First-principles data

[DFT-r2SCAN] Sc-doped Al at 600 K: lattice volume expansion per solute atom = 8.39 Å^3